First-principles data

At the HISS level, a neutral Fe vacancy in Fe$_2$CoAl$_4$ in I4/mmm (calculated in a cell of 28 atoms) (remark: doubtful: the average over energy may be far from the value at the Fermi level itself, and can even change the other way) shows an electronic density of states near the Fermi level (within about 0.4 eV) of 0.262 states/eV per atom. At the LAK level, a neutral Te vacancy in Ca$_3$NTe in Pm$\bar{3}$m (calculated in a cell of 40 atoms) shows an electronic density of states near the Fermi level (within about 0.4 eV) of 0.337 states/eV per atom. At the PBEsol level, Fe$_2$Pd$_6$Au in Fmmm ((010)-layered antiferromagnetic order) shows an electronic density of states near the Fermi level (within about 0.4 eV) of 0.903 states/eV per atom, a largest local magnetic moment (spin contribution) of 3.111 μ_B and an E − E$_{FM}$ (reference started ferromagnetic) of 35.12 meV per Fe atom. At the HSE12 level, TaV$_3$Co$_4$Ge$_4$ in P$\bar{1}$ shows an electronic density of states near the Fermi level (within about 0.4 eV) of 0.235 states/eV per atom.